Calculated properties

Au1 Fe1 [P4/nmm] by GGA-PBEsol → cell volume V 57.19 Å³, number of atoms in the cell 4, volume per atom 14.30 Å³